First-principles data

Compound	Symmetry	Functional	Phonon contribution to the entropy (T = 50 K) [J/(mol K)]	Phonon contribution to the entropy (T = 100 K) [J/(mol K)]	Phonon contribution to the entropy (T = 200 K) [J/(mol K)]	Phonon contribution to the entropy (T = 298 K) [J/(mol K)]	Phonon contribution to the entropy (T = 600 K) [J/(mol K)]	Phonon contribution to the entropy (T = 1000 K) [J/(mol K)]
monoclinic AlSe	C2/m, no. 12	r²SCAN+rVV10	7.4	20.8	43.8	60.8	93.6	118.6
trigonal Ag3CoC6N6	P-31m, no. 162	DFT (r2SCAN)	78	163	301	406	627	806
rhombohedral K2ZrN6H12	R-3c, no. 167	DFT (r2SCAN)	40	105	223	323	548	748
trigonal WPdSrO6	P312, no. 149	DFT (r2SCAN)	18.0	54.0	125.1	186.3	319.5	428.4